With r²SCAN, we obtain for LaAuAl₃ (space group I4mm) an imaginary part of the dielectric constant due to interband transitions at 3 eV of 16 and an imaginary part of the dielectric constant due to interband transitions at 5 eV of 7.9.

Calculations on Fe₂MoAl (space group Fm3̄m) with r²SCAN yield an imaginary part of the dielectric constant due to interband transitions at 3 eV of 23 and an imaginary part of the dielectric constant due to interband transitions at 5 eV of 7.8.

Calculations on Sr₂InGe₂ (space group P4/mbm) with r²SCAN yield an imaginary part of the dielectric constant due to interband transitions at 0.5 eV of 29, an imaginary part of the dielectric constant due to interband transitions at 0.75 eV of 34, an imaginary part of the dielectric constant due to interband transitions at 1 eV of 26, an imaginary part of the dielectric constant due to interband transitions at 1.25 eV of 22, an imaginary part of the dielectric constant due to interband transitions at 1.5 eV of 19 and an imaginary part of the dielectric constant due to interband transitions at 2 eV of 19.

With r²SCAN, we obtain for ScCoGa₂ (space group Cmcm) an imaginary part of the dielectric constant due to interband transitions at 0.5 eV of 55, an imaginary part of the dielectric constant due to interband transitions at 0.75 eV of 38, an imaginary part of the dielectric constant due to interband transitions at 1 eV of 20, an imaginary part of the dielectric constant due to interband transitions at 1.25 eV of 15, an imaginary part of the dielectric constant due to interband transitions at 1.5 eV of 21 and an imaginary part of the dielectric constant due to interband transitions at 2 eV of 18.

With r²SCAN, we obtain for Ba2Ag5GaAl4 (space group Amm2) an imaginary part of the dielectric constant due to interband transitions at 0.5 eV of 58, an imaginary part of the dielectric constant due to interband transitions at 0.75 eV of 45, an imaginary part of the dielectric constant due to interband transitions at 1 eV of 27, an imaginary part of the dielectric constant due to interband transitions at 1.25 eV of 24, an imaginary part of the dielectric constant due to interband transitions at 1.5 eV of 28 and an imaginary part of the dielectric constant due to interband transitions at 2 eV of 21.

Calculations on Ti₈Ga₄C₃N (space group P3̄m1) with r²SCAN yield an imaginary part of the dielectric constant due to interband transitions at 3 eV of 14 and an imaginary part of the dielectric constant due to interband transitions at 5 eV of 12.

With r²SCAN, we obtain for LaYCu₄Sn₄ (space group P4mm) an imaginary part of the dielectric constant due to interband transitions at 3 eV of 14 and an imaginary part of the dielectric constant due to interband transitions at 5 eV of 7.8.

Calculations on In₄Sn₅ (space group C2/m) with r²SCAN yield an imaginary part of the dielectric constant due to interband transitions at 3 eV of 6.2 and an imaginary part of the dielectric constant due to interband transitions at 5 eV of 2.0.

Calculations on Sr₂Pd₃Sn₄Ge (space group P4̄m2) with r²SCAN yield an imaginary part of the dielectric constant due to interband transitions at 3 eV of 9.3 and an imaginary part of the dielectric constant due to interband transitions at 5 eV of 6.1.

With r²SCAN, we obtain for La₄CuIn₁₂ (space group Im3̄m) an imaginary part of the dielectric constant due to interband transitions at 0.5 eV of 105, an imaginary part of the dielectric constant due to interband transitions at 0.75 eV of 70, an imaginary part of the dielectric constant due to interband transitions at 1 eV of 57, an imaginary part of the dielectric constant due to interband transitions at 1.25 eV of 44, an imaginary part of the dielectric constant due to interband transitions at 1.5 eV of 36 and an imaginary part of the dielectric constant due to interband transitions at 2 eV of 20.

With r²SCAN, we obtain for MgTa₂Ir₂ (space group P4/mbm) an imaginary part of the dielectric constant due to interband transitions at 0.5 eV of 48, an imaginary part of the dielectric constant due to interband transitions at 0.75 eV of 39, an imaginary part of the dielectric constant due to interband transitions at 1 eV of 29, an imaginary part of the dielectric constant due to interband transitions at 1.25 eV of 27, an imaginary part of the dielectric constant due to interband transitions at 1.5 eV of 26 and an imaginary part of the dielectric constant due to interband transitions at 2 eV of 24.

Calculations on La₂IrZn₃Ge₄ (space group P4̄m2) with r²SCAN yield an imaginary part of the dielectric constant due to interband transitions at 3 eV of 12 and an imaginary part of the dielectric constant due to interband transitions at 5 eV of 9.8.

With r²SCAN, we obtain for La3Pd5Ge (space group Imma) an imaginary part of the dielectric constant due to interband transitions at 0.5 eV of 66, an imaginary part of the dielectric constant due to interband transitions at 0.75 eV of 49, an imaginary part of the dielectric constant due to interband transitions at 1 eV of 32, an imaginary part of the dielectric constant due to interband transitions at 1.25 eV of 24, an imaginary part of the dielectric constant due to interband transitions at 1.5 eV of 20 and an imaginary part of the dielectric constant due to interband transitions at 2 eV of 17.

Calculations on WMo₄Si₃ (space group I4/mcm) with r²SCAN yield an imaginary part of the dielectric constant due to interband transitions at 3 eV of 19 and an imaginary part of the dielectric constant due to interband transitions at 5 eV of 12.

With r²SCAN, we obtain for Sc₄MgC₂Te (space group P6̄m2) an imaginary part of the dielectric constant due to interband transitions at 0.5 eV of 48, an imaginary part of the dielectric constant due to interband transitions at 0.75 eV of 50, an imaginary part of the dielectric constant due to interband transitions at 1 eV of 28, an imaginary part of the dielectric constant due to interband transitions at 1.25 eV of 11, an imaginary part of the dielectric constant due to interband transitions at 1.5 eV of 5.7 and an imaginary part of the dielectric constant due to interband transitions at 2 eV of 10.

With r²SCAN, we obtain for Y₅RhPt₂ (space group Pbam) an imaginary part of the dielectric constant due to interband transitions at 0.5 eV of 77, an imaginary part of the dielectric constant due to interband transitions at 0.75 eV of 50, an imaginary part of the dielectric constant due to interband transitions at 1 eV of 36, an imaginary part of the dielectric constant due to interband transitions at 1.25 eV of 25, an imaginary part of the dielectric constant due to interband transitions at 1.5 eV of 24 and an imaginary part of the dielectric constant due to interband transitions at 2 eV of 16.

With r²SCAN, we obtain for HoFeSi (space group P4/nmm) an imaginary part of the dielectric constant due to interband transitions at 0.5 eV of 34, an imaginary part of the dielectric constant due to interband transitions at 0.75 eV of 38, an imaginary part of the dielectric constant due to interband transitions at 1 eV of 33, an imaginary part of the dielectric constant due to interband transitions at 1.25 eV of 23, an imaginary part of the dielectric constant due to interband transitions at 1.5 eV of 19 and an imaginary part of the dielectric constant due to interband transitions at 2 eV of 14.

With r²SCAN, we obtain for Sr2Ag3InGa4 (space group P-4m2) an imaginary part of the dielectric constant due to interband transitions at 0.5 eV of 89, an imaginary part of the dielectric constant due to interband transitions at 0.75 eV of 46, an imaginary part of the dielectric constant due to interband transitions at 1 eV of 29, an imaginary part of the dielectric constant due to interband transitions at 1.25 eV of 20, an imaginary part of the dielectric constant due to interband transitions at 1.5 eV of 17 and an imaginary part of the dielectric constant due to interband transitions at 2 eV of 12.

With r²SCAN, we obtain for TaNi4P2 (space group P42/mnm) an imaginary part of the dielectric constant due to interband transitions at 3 eV of 13 and an imaginary part of the dielectric constant due to interband transitions at 5 eV of 9.2.

With r²SCAN, we obtain for Ti₆GeBi₂ (space group P6̄2m) an imaginary part of the dielectric constant due to interband transitions at 0.5 eV of 46, an imaginary part of the dielectric constant due to interband transitions at 0.75 eV of 46, an imaginary part of the dielectric constant due to interband transitions at 1 eV of 38, an imaginary part of the dielectric constant due to interband transitions at 1.25 eV of 38, an imaginary part of the dielectric constant due to interband transitions at 1.5 eV of 36 and an imaginary part of the dielectric constant due to interband transitions at 2 eV of 14.

Calculations on Y₂IrCu (space group Fm3̄m) with r²SCAN yield an imaginary part of the dielectric constant due to interband transitions at 0.5 eV of 56, an imaginary part of the dielectric constant due to interband transitions at 0.75 eV of 62, an imaginary part of the dielectric constant due to interband transitions at 1 eV of 19, an imaginary part of the dielectric constant due to interband transitions at 1.25 eV of 11, an imaginary part of the dielectric constant due to interband transitions at 1.5 eV of 10 and an imaginary part of the dielectric constant due to interband transitions at 2 eV of 8.7.

Calculations on ScPdPtAg (space group Pmmm) with r²SCAN yield an imaginary part of the dielectric constant due to interband transitions at 0.5 eV of 6.1, an imaginary part of the dielectric constant due to interband transitions at 0.75 eV of 18, an imaginary part of the dielectric constant due to interband transitions at 1 eV of 25, an imaginary part of the dielectric constant due to interband transitions at 1.25 eV of 34, an imaginary part of the dielectric constant due to interband transitions at 1.5 eV of 39 and an imaginary part of the dielectric constant due to interband transitions at 2 eV of 37.

With r²SCAN, we obtain for LaRh₃BP (space group Cmcm) an imaginary part of the dielectric constant due to interband transitions at 0.5 eV of 27, an imaginary part of the dielectric constant due to interband transitions at 0.75 eV of 33, an imaginary part of the dielectric constant due to interband transitions at 1 eV of 23, an imaginary part of the dielectric constant due to interband transitions at 1.25 eV of 22, an imaginary part of the dielectric constant due to interband transitions at 1.5 eV of 20 and an imaginary part of the dielectric constant due to interband transitions at 2 eV of 18.

With r²SCAN, we obtain for Sc₃RhAg₂ (space group Cmmm) an imaginary part of the dielectric constant due to interband transitions at 0.5 eV of 58, an imaginary part of the dielectric constant due to interband transitions at 0.75 eV of 23, an imaginary part of the dielectric constant due to interband transitions at 1 eV of 14, an imaginary part of the dielectric constant due to interband transitions at 1.25 eV of 10, an imaginary part of the dielectric constant due to interband transitions at 1.5 eV of 8.3 and an imaginary part of the dielectric constant due to interband transitions at 2 eV of 6.7.